Simulation summary

Ca2PbSnTe4 (space group P4/mmm, No. 123) | r2SCAN+rVV10 | total magnetic moment: 0.00 μB per formula unit
AgBaF6Ni (space group C2, No. 5) | DFT-PBEsol (remark: other calculations of this phase find no net moment) | net moment per formula unit: 1.00 μB